DFT results

La5P4O [I4, tetragonal]
functional: r2SCAN+rVV10
V/N: 25.8 A^3/atom

AgAuCaMg [F-43m, cubic]
functional: LDA
V/N: 19.7 A^3/atom

GaBNP [P3m1, trigonal], -1.5% biaxial strain in the (10-10) plane
functional: rev-vdW-DF2
V/N: 11.6 A^3/atom

PuCeP2 [R-3m, rhombohedral]
functional: r2SCAN
V/N: 24.4 A^3/atom

In5As3SO2 [Pmm2], -1.6% uniaxial strain along [100]
functional: PBEsol
V/N: 25.9 A^3/atom

germanium diphosphide [Pa-3, cubic], at 4 GPa
functional: HSE06
V/N: 16.7 A^3/atom

Ge3Si5 [I-42m]
functional: SevenNet-0 (machine-learned potential)
V/N: 21.5 A^3/atom

Ca3RhIn3Sn2 [P-62m]
functional: r2SCAN
V/N: 25.1 A^3/atom